Calculated properties

[r2SCAN+rVV10] hexagonal close-packed argon: volume = 34.8 A^3/atom
[HSE] orthorhombic CoV3O8 in Iba2: computed electronic band gap = 2.98 eV
[HSE] Sr2PtInO6 in P21/c: computed electronic band gap = 0.56 eV
[r2SCAN+rVV10] face-centered cubic Ag (100)/tetragonal BaMoO4 (101), lattice match 3 (remark: this method failed a lab check: work of separation): separation work = 0.466 J/m²